r²SCAN+U predicts that LaCr3(BO3)4 (R32) (at 300 K) has a lattice thermal conductivity (a) of 8.9 W/(m K), a lattice thermal conductivity (b) of 8.9 W/(m K) and a lattice thermal conductivity (c) of 8.2 W/(m K). r²SCAN+rVV10 gives Pm-3m VRh3(110) on Pnma Ca3SiO(001) a shortest distance across of 2.31 Å and an interface dipole of 2.28 eV. DFT (LDA) predicts that a (010)-oriented surface of cadmium tin oxide CdSnO3 (P21/m, no. 11) (6.5 Å film) (remark: doubtful: it includes the strain energy of another functional's geometry) has a surface energy of 1.34 J/m2. DFT (r2SCAN) predicts that the magnesium rhodium zinc silicide MgRh4Zn2Si (P4/mmm, no. 123) has a resistivity rise at 300 K of 0.37 % per K, a resistivity at 77 K of 0.63 μΩ cm, a resistivity of 8nm wire along best of three axes at 300 K of 18 μΩ cm, a current weighted mean free path at 300 K of 28 nm, a Drude lifetime at 300 K of 33 fs and an electronic thermal conductivity by Wiedemann Franz at 300 K of 160 W/(m K). DFT (r2SCAN) gives Mg2SnSiAs4 (I-4, no. 82) a lowest optical phonon at the zone centre (negative if imaginary) of 75.74 cm⁻¹, a mean lattice thermal conductivity at 300 K of 14.12 W/(m K), a lattice thermal conductivity across the c axis at 300 K of 14.19 W/(m K) and a mean lattice thermal conductivity at 300 K with a single isotope of each element of 14.43 W/(m K). DFT (r2SCAN) predicts that the thorium aluminum hydride Th8Al4H11 (P-42m, no. 111) has a states at the Fermi level per eV per atom of its element (Th 6d) of 0.43, a states at the Fermi level per eV per atom of its element (Th 5f) of 0.18, a states at the Fermi level per eV per atom of its element (Al 3p) of 0.17 and a states at the Fermi level per eV per atom of its element (H 1s) of 0.009. PBEsol+DMFT at 600 K with a fixed double counting, paramagnetic gives Sc4FeAl3 (P4/mmm) a paramagnet's gap by DMFT of 0.0 eV, a mass enhancement by DMFT of 1.10, an electronic heat capacity coefficient γ by DMFT, per formula unit of 9.4 mJ/(mol K²), a largest instantaneous local moment along one axis by DMFT of 1.73 μB and a paramagnet's largest lasting local moment along one axis by DMFT of 0.30 μB. DFT (r2SCAN) gives CaMg8Ga4 intermetallic (I4/mmm, no. 139) a plasma frequency of 5.74 eV, a rms Fermi velocity of 8.52 ×10⁵ m/s, a resistivity times mean free path of 14.0 ×10⁻¹⁶ Ω m², a lowest plasma frequency of 4.70 eV, a highest plasma frequency of 7.40 eV and a resistivity times mean free path along best axis of 9.82 ×10⁻¹⁶ Ω m².